DFT results

TaW2N3 (Cm) by GGA-PBEsol => volume of the conventional unit cell 123.3 Å³, number of formula units Z 2